| compound | space group | method | energy above competing phases [meV/atom] |
|---|---|---|---|
| FeScTaO5 | P-1 | r2SCAN+U | 32 |
| Mg12Bi7Sb | R-3 | r2SCAN meta-GGA | 41 |
| InAu<sub>2</sub>YSe<sub>5</sub> | P-1, triclinic | r2SCAN+rVV10 | 32 |
| CdBe3Se4 | Pna21 | r2SCAN+rVV10 | 29 |